[HISS] Ti2CoN (Cmcm): unit cell volume (Z = 4) = 177.0 Å³
[GGA-PBEsol] MnAs (P63/mmc): unit cell volume (4 atoms) = 59.21 Å³
[PET-OMAD-S (machine-learned potential)] TaNbAs2 (Cm): unit cell volume = 279.3 Å³, number of atoms in the cell = 16
[MACE-MPA-0 (machine-learned potential)] ordered CuTa0.75Nb0.25O3 (C2): unit cell volume (40 atoms) = 583.9 Å³